## Cd$_2$AlPN$_4$ (space group P$\bar{4}$2m, tetragonal)
r2SCANh results
total magnetization: 0.00 μB per formula unit

## Zr5Fe2Pt (space group I4/mcm)
r²SCAN results
total magnetization: 0.00 μB per formula unit

## YCoCu (space group Imma)
PBE results
remark: other calculations of this phase find no net moment
total magnetization: 0.59 μB per formula unit

## β-MnNi
r²SCAN results
total magnetization: 4.81 μB per formula unit

## Mn-Cu-Bi compound MnCu$_7$Bi$_4$ (space group Amm2, orthorhombic)
PBE results
remark: another spin order may be lower
total magnetization: 3.40 μB per formula unit

## Ba$_4$Ca$_2$FeRuSe$_{12}$ (space group C2/m, monoclinic)
PBEsol results
remark: another spin order may be lower
total magnetization: 4.00 μB per formula unit

## InTiAl2Sb4 (space group I-4)
BLYP results
remark: another spin order may be lower
total magnetization: 1.00 μB per formula unit

## Rb$_3$FeSe$_4$ (rubidium iron selenide) (space group C2, monoclinic)
r2SCAN+rVV10 results
total magnetization: 0.00 μB per formula unit

## BaCaZr2O6 (space group Imm2)
r²SCAN results
total magnetization: 0.00 μB per formula unit

## Fe3NiB2 (space group Fmm2)
revPBE results
total magnetization: 5.96 μB per formula unit

## GaZr2AsTeS (space group P-4m2)
r²SCAN results
total magnetization: 0.00 μB per formula unit

## NbRuGe (niobium ruthenium germanide) (space group Pnma, orthorhombic)
r²SCAN results
total magnetization: 0.00 μB per formula unit

## C$_6$H$_6$Cl$_6$FeO$_9$Ru$_2$ (space group P$\bar{1}$, triclinic)
DD-RSH-CAM results
total magnetization: 4.00 μB per formula unit

## Mn5NiRhPd (space group P4/mmm)
r²SCAN results
total magnetization: 13.62 μB per formula unit

## TiPt3Sb5 (space group P63/mmc)
r2SCAN+rVV10 results
total magnetization: 0.00 μB per formula unit

## MgHg$_2$Se$_3$ (magnesium mercury selenide) (space group Imm2, orthorhombic)
r²SCAN results
total magnetization: 0.00 μB per formula unit